DFT results

Ba7Nb6O21 in R-3m
functional: r²SCAN
remark: metallic, and in good metals electrons carry most of the heat
bulk over shear modulus: 1.91
longitudinal sound speed: 6.03 km/s
transverse sound speed: 3.35 km/s
mean sound speed: 3.73 km/s
Debye temperature: 458 K
minimum lattice thermal conductivity: 1.2 W/(m K)

ordered In0.5Al0.5Sb in P-4m2
functional: r²SCAN+rVV10
bulk over shear modulus: 1.93
longitudinal sound speed: 4.16 km/s
transverse sound speed: 2.31 km/s
mean sound speed: 2.57 km/s
Debye temperature: 241 K
minimum lattice thermal conductivity: 0.49 W/(m K)

NaS2 in I-42d
functional: r²SCAN
bulk over shear modulus: 2.35
longitudinal sound speed: 4.09 km/s
transverse sound speed: 2.13 km/s
mean sound speed: 2.38 km/s
Debye temperature: 251 K
minimum lattice thermal conductivity: 0.58 W/(m K)

CsDyS4Si in P212121
functional: r²SCAN+rVV10
bulk over shear modulus: 1.88
longitudinal sound speed: 3.47 km/s
transverse sound speed: 1.94 km/s
mean sound speed: 2.16 km/s
Debye temperature: 216 K
minimum lattice thermal conductivity: 0.46 W/(m K)

LaMgAu2Al2 in P-3m1
functional: r²SCAN
remark: metallic, and in good metals electrons carry most of the heat
bulk over shear modulus: 2.11
longitudinal sound speed: 4.25 km/s
transverse sound speed: 2.29 km/s
mean sound speed: 2.55 km/s
Debye temperature: 276 K
minimum lattice thermal conductivity: 0.65 W/(m K)

CsFeF3 in C2/c
functional: r²SCAN+U
bulk over shear modulus: 2.58
longitudinal sound speed: 4.16 km/s
transverse sound speed: 2.10 km/s
mean sound speed: 2.36 km/s
Debye temperature: 276 K
minimum lattice thermal conductivity: 0.72 W/(m K)

SrYZn10 in Pmmm
functional: r²SCAN
remark: metallic, and in good metals electrons carry most of the heat
bulk over shear modulus: 1.63
longitudinal sound speed: 4.60 km/s
transverse sound speed: 2.67 km/s
mean sound speed: 2.96 km/s
Debye temperature: 341 K
minimum lattice thermal conductivity: 0.83 W/(m K)

SSn2Ti6 in P-62m
functional: r²SCAN
remark: metallic, and in good metals electrons carry most of the heat
bulk over shear modulus: 2.18
longitudinal sound speed: 5.89 km/s
transverse sound speed: 3.14 km/s
mean sound speed: 3.51 km/s
Debye temperature: 405 K
minimum lattice thermal conductivity: 1.0 W/(m K)

BaCu2GeSe4 in P3121
functional: r²SCAN+rVV10
bulk over shear modulus: 1.97
longitudinal sound speed: 4.04 km/s
transverse sound speed: 2.22 km/s
mean sound speed: 2.48 km/s
Debye temperature: 254 K
minimum lattice thermal conductivity: 0.56 W/(m K)

PSbSnZn in I212121
functional: r²SCAN+rVV10
bulk over shear modulus: 1.84
longitudinal sound speed: 4.44 km/s
transverse sound speed: 2.49 km/s
mean sound speed: 2.77 km/s
Debye temperature: 277 K
minimum lattice thermal conductivity: 0.59 W/(m K)

Mg5Sn2 in Ibam
functional: r²SCAN
remark: metallic, and in good metals electrons carry most of the heat
bulk over shear modulus: 3.31
longitudinal sound speed: 4.20 km/s
transverse sound speed: 1.95 km/s
mean sound speed: 2.20 km/s
Debye temperature: 230 K
minimum lattice thermal conductivity: 0.56 W/(m K)

CsCaYBr6 in P-31c
functional: r²SCAN+rVV10
bulk over shear modulus: 2.66
longitudinal sound speed: 2.18 km/s
transverse sound speed: 1.09 km/s
mean sound speed: 1.22 km/s
Debye temperature: 106 K
minimum lattice thermal conductivity: 0.21 W/(m K)